SrCaW2O8 (I-4m2) was studied in DFT (r2SCAN), where its computed direct band gap equals 4.99 eV and its computed band gap with SOC equals 4.98 eV.